First-principles data

HSEsol gives WV2 (space group P-3m1, #164) a theoretical bandgap of 0.0 eV.
HSE06 gives a (100) slab of Al2Fe3B2 (space group Cmmm, #65) (slab thickness = 5.8 Å) a theoretical bandgap of 0.0 eV.
DSH gives InKO2 (space group P6_3/mmc, #194) (biaxially strained by -1% in the (11-20) plane) a theoretical bandgap of 5.2 eV.
HSE06 predicts that AlCr4Nb (space group F-43m, #216) has a theoretical bandgap of 0.0 eV.
evGW0@r²SCAN predicts that CdKPS4 (space group I-4, #82) has a theoretical bandgap of 4.8 eV.
PBEsol gives GaTa4C2As (space group P-6m2, #187) a theoretical bandgap of 0.0 eV.
HSE06 gives SnZrRu2 (space group P4/mmm, #123) a theoretical bandgap of 0.0 eV.
PBEsol+DMFT gives 1T-VS2 (at p = 4.5 GPa) a theoretical bandgap of 0.0 eV.
r²SCAN+rVV10 predicts that C16H15N3O (space group P-1, #2) has a theoretical bandgap of 2.7 eV.
HSE06 gives ZrSn2F8 (space group C2/m, #12) ((001)-plane biaxial strain: +2.4%, cell clamped out of plane) a theoretical bandgap of 5.2 eV.
MS0 predicts that RbTlI2O6 (space group Pm) (on the lattice of KRbI2O6) has a theoretical bandgap of 2.7 eV.
PBEsol+DMFT gives a (11-20) slab of Al3Cu2Co (space group P3m1, #156) (slab thickness = 6.8 Å) a theoretical bandgap of 0.0 eV.
HSEsol predicts that Ni5Pt (space group P-6m2, #187) (biaxially strained by +1.5% in the (0001) plane) has a theoretical bandgap of 0.0 eV.
PBEsol predicts that Mn2RuAuSb2 (space group P-4m2) (+3% uniaxial strain along [110], other dimensions held) has a theoretical bandgap of 0.0 eV.
HSE06 gives CuOF2 (space group C2/m, #12) a theoretical bandgap of 3.8 eV.
r2SCAN gives BaGa2TiO6 (space group R-3m) a theoretical bandgap of 0.8 eV.
HISS predicts that Ni2Pd2CoMn (space group P2/m, #10) (+1.5% strain applied along the [010] axis) (remark: doubtful: it relaxed to a cell whose proportions differ from the given one's by over 8%) has a theoretical bandgap of 0.0 eV.
PBEsol gives Pt10Sc2SiGe (space group I4/mmm, #139) a theoretical bandgap of 0.0 eV.
HSE06 predicts that Y2BaGe3O10 (space group P2_1/m, #11) has a theoretical bandgap of 5.5 eV.
HSE06 predicts that Bi3AsSe3 (space group P2_1/m, #11) has a theoretical bandgap of 0.8 eV.
HSE06 predicts that UInCl5 (space group C2/c, #15) has a theoretical bandgap of 3.0 eV.
HSE06 predicts that In2GeTe (space group I-42d, #122) has a theoretical bandgap of 0.5 eV.
r2SCAN predicts that Cu8Sc (space group I4/mmm, #139) has a theoretical bandgap of 0.0 eV.
GW (G0W0@r²SCAN) gives Cs2S2 (space group Immm, #71) a theoretical bandgap of 3.9 eV.